## orthorhombic Co3Cu3Sn2 [Pmmm], +1% [010] uniaxial strain
PBEsol results
largest Sn–ligand distance in the first coordination shell: 2.679 angstrom
average transverse strain: -0.352 %

## Ag4Zn2SnSiO8 [P1], -1.6% biaxial strain in the (100) plane
HSE06 results
largest Sn–ligand distance in the first coordination shell: 1.951 angstrom
εzz (z normal to the (100) plane): 1.885 %

## orthorhombic SnPtS2Te2 [Imm2], +2% [010] uniaxial strain
r2SCAN results
largest Sn–ligand distance in the first coordination shell: 2.938 angstrom
average transverse strain: -0.504 %